Al4PNS3 [P-6m2, hexagonal] was studied in PBE, where its volume of the unit cell (Z = 1) equals 154.5 Å³.
Bi4Ca3 [Cmcm, orthorhombic] was studied in r2SCAN+rVV10, where its volume of the unit cell (Z = 4) equals 892.9 Å³.
Within r2SCAN+U+rVV10, VYRbBr6 [P-31c, trigonal] is found to have a volume of the unit cell (18 atoms) of 636.7 Å³.
Within HSE06, ZnNa6O4 [P63mc, hexagonal] is found to have a volume of the unit cell of 287.5 Å³ and a number of formula units Z of 2.
Within r2SCAN, CuNiO5P [C2/m, monoclinic] is found to have a volume of the unit cell (Z = 4) of 358.7 Å³.
monoclinic WO2 [P21/c, monoclinic] was studied in PBEsol, where its volume of the unit cell equals 132.4 Å³, its number of formula units Z equals 4 and its volume per atom equals 11.03 Å³.
B19 IrW [Pmma, orthorhombic] was studied in PBEsol, where its volume of the unit cell equals 58.99 Å³ and its number of atoms in the cell equals 4.
Within rigid-ion Morse (force field), ZnMgO2 [Pmmn, orthorhombic] is found to have a volume of the unit cell of 148.6 Å³ and a number of formula units Z of 4.
Within r2SCAN+rVV10, Bi3Au2 [P63/mmc, hexagonal] is found to have a volume of the unit cell of 269.9 Å³, a number of atoms in the cell of 10 and a volume per atom of 26.99 Å³.
Within r2SCAN, Fe2Se3 [C2/m, monoclinic] is found to have a volume of the unit cell (Z = 4) of 519.8 Å³ and a volume per atom of 25.99 Å³.
Within TM, TlCl [Fm-3m, cubic] is found to have a volume of the unit cell (Z = 4) of 258.1 Å³ and a volume per atom of 32.26 Å³.
Within LDA, Al3InP2As2 [Cm, monoclinic] is found to have a volume of the unit cell of 356.5 Å³ and a number of formula units Z of 2.
Within MACE-MPA-0 (machine-learned potential), InTi2N [R3m, rhombohedral] is found to have a volume of the unit cell (hexagonal axes) of 175.5 Å³ and a number of formula units Z of 3.
Within PET-MAD-S 1.6 (machine-learned potential), Sn8AuPd [C222, orthorhombic] is found to have a volume of the unit cell (20 atoms) of 497.7 Å³.
Within PBEsol, ordered AlP0.25As0.5Sb0.25 [R3m, rhombohedral] is found to have a volume of the unit cell (hexagonal axes) of 568.4 Å³ and a number of atoms in the cell of 24.
ErBO3 [C2/c] was studied in r2SCAN, where its volume of the unit cell (Z = 12) equals 634.8 Å³ and its volume per atom equals 10.58 Å³.
UIBr6 [C2/m] was studied in r2SCAN+rVV10, where its volume of the unit cell (16 atoms) equals 629.1 Å³ and its volume per atom equals 39.32 Å³.
Ga3MoTi4 [I4/mmm, tetragonal] was studied in r2SCAN, where its volume of the unit cell equals 248.8 Å³ and its number of atoms in the cell equals 16.
Within Stillinger-Weber (force field), Cd6S3SeTe2 [P3m1] is found to have a volume of the unit cell (12 atoms) of 337.2 Å³ and a volume per atom of 28.10 Å³.
Within BLYP, α-MgH2 [P42/mnm, tetragonal] is found to have a volume of the unit cell of 62.16 Å³ and a number of formula units Z of 2.
Within r2SCAN, GaBa2Si [Amm2, orthorhombic] (remark: doubtful: two programs disagree under PBEsol) is found to have a volume of the unit cell (8 atoms) of 270.0 Å³.
Within HSE06, GaCaBa [P-1, triclinic] is found to have a volume of the unit cell of 219.3 Å³, a number of atoms in the cell of 6 and a volume per atom of 36.55 Å³.
Within rev-vdW-DF2, S [C2221] is found to have a volume of the unit cell of 195.4 Å³, a number of atoms in the cell of 8 and a volume per atom of 24.43 Å³.
InZnPtZr [F-43m, cubic] was studied in SevenNet-l3i5 (machine-learned potential), where its volume of the unit cell (Z = 4) equals 290.5 Å³.